Q: What does SCAN give for Ba4H4At3I (I4mm)?
A: The unit cell volume is 725.0 Å³ and the number of formula units Z is 2.

Q: What does r2SCAN+rVV10 give for Cs4TlBi3 (P21/c)?
A: The unit-cell volume is 1425 Å³ and the number of formula units Z is 4.

Q: What does r2SCAN+rVV10 give for Zn3TeSe2O4 (P1)?
A: The unit cell volume (80 atoms) is 1352 Å³.

Q: What does revPBE give for rock-salt LiBr (Fm-3m)?
A: The unit cell volume (8 atoms) is 176.6 Å³.

Task: estimate the r2SCAN+rVV10 result for Tl3Bi2InTe6 (C2/m).
Answer: unit cell volume 811.9 Å³ and number of formula units Z 2

Task: estimate the LAK result for SnPb2S3 (Immm).
Answer: cell volume V 330.1 Å³ and number of formula units Z 2

Task: estimate the GGA-PBEsol result for MgZn5Te6 (P3m1).
Answer: cell volume V 345.1 Å³, number of formula units Z 1 and volume per atom 28.76 Å³

Q: What does r²SCAN give for Sc2InTe (P63/mmc)?
A: The unit cell volume (Z = 2) is 205.0 Å³.

Task: estimate the HSE result for NbAl4 (R-3m).
Answer: conventional cell volume (hexagonal axes) 252.9 Å³ and number of atoms in the cell 15

Task: estimate the r²SCAN result for SrCa(CO3)2 (Pmc21).
Answer: unit-cell volume 246.2 Å³, number of formula units Z 2 and volume per atom 12.31 Å³

Q: What does BLYP give for LiGa (Fd-3m)?
A: The volume of the unit cell (16 atoms) is 261.1 Å³.

Q: What does GGA-PBEsol give for KLi2AsBr6 (R-3)?
A: The unit cell volume (hexagonal axes) is 903.7 Å³ and the number of atoms in the cell is 30.